{"formula": "WMoS3Se", "sg": "No. 8", "xc": "PBE+D3(BJ)", "static k value": 13}
{"formula": "ScGe2SbS5", "case": "atomically thin sheet, +1% uniaxial strain along a shortest lattice vector", "xc": "PBE", "remark": "doubtful", "electron affinity [eV]": 5.5}
{"formula": "TlBH4", "sg": "P42/nmc", "xc": "HSE06", "computed energy band gap [eV]": 4.5}
{"formula": "NaRu4P4", "sg": "No. 65", "xc": "r2SCAN+rVV10", "volumetric mass density [g/cm3]": 6.26, "atomisation energy per atom [eV atom⁻¹]": 5.27, "N(E_F) [per eV per atom]": 0.465}
{"formula": "CdTe", "case": "-0.5% biaxial strain in the (001) plane", "xc": "PBEsol", "hole effective mass m_h* harmonically averaged over directions [m₀]": 0.133, "G_Hill [GPa]": 14.03, "polycrystalline Young's modulus (Hill) [GPa]": 37.91, "elastic strain energy [meV/atom]": 0.234, "⟨σ_∥⟩ (tension positive) [GPa]": -0.198, "experimental value": "unstrained CdTe (F-43m): shear modulus = 14.2 GPa, Young's modulus = 35.9 GPa (ceramic, 298 K, hot pressed); unstrained CdTe (zincblende, F-43m): hole mass = 0.66 m_e (77 K)"}
{"formula": "CoHBO3", "sg": "No. 2", "xc": "r²SCAN", "volumetric mass density [g/cm3]": 3.63, "atomisation energy per atom [eV atom⁻¹]": 5.31}
{"formula": "PtSi2As2", "sg": "No. 9", "xc": "r2SCAN+rVV10", "B_0 [GPa]": 123}
{"formula": "half-Heusler ScRhTe", "xc": "r²SCAN", "volumetric mass density [g/cm3]": 7.40, "atomisation energy per atom [eV atom⁻¹]": 5.11}
{"formula": "NiAs-type ScTe", "xc": "r²SCAN", "ΔH_f [eV atom⁻¹]": -1.3}
{"formula": "MnAuF5", "sg": "No. 15", "xc": "r2SCAN+U", "volumetric mass density [g/cm3]": 5.43, "energy above the convex hull of competing phases [meV/atom]": 51, "N(E_F) [per eV per atom]": 0.11}
{"formula": "TiTaWAl5", "sg": "No. 123", "xc": "r²SCAN", "V/N [Å3/atom]": 16}
{"formula": "TiIrBi", "sg": "No. 216", "xc": "r2SCAN+D4", "total magnetic moment per atom [μB per atom]": 0.0}
{"formula": "PbB2O3F2", "sg": "P21", "xc": "r2SCAN+rVV10", "volumetric mass density [g/cm3]": 6.51, "energy above the convex hull of competing phases [meV/atom]": 15, "atomisation energy per atom [eV atom⁻¹]": 5.88}
{"formula": "NbRuPtCu", "sg": "No. 99", "xc": "LDA", "V/N [Å3/atom]": 14}
{"formula": "VMnAlC", "sg": "P-3m1", "case": "P3m1 order with 0% unlike pairs", "xc": "PBE", "electronic density of states near the Fermi level (within about 0.4 eV) [states/eV per atom]": 0.569, "near-E_F spin polarization [%]": -8.93, "largest single-site spin moment (m_max) [μB]": 2.200, "energy relative to the ordered P-6m2 structure [meV/atom]": -19.00}
{"formula": "LiZnP", "sg": "No. 216", "case": "-1.5% uniaxial strain along [001]", "xc": "PBEsol", "remark": "doubtful", "orientation-averaged phonon thermal conductivity at 300 K [W/(m K)]": 10.17, "lattice contribution to the c-axis thermal conductivity at 300 K [W/(m K)]": 10.11, "average lattice thermal conductivity of the isotopically pure crystal at 300 K [W/(m K)]": 10.39}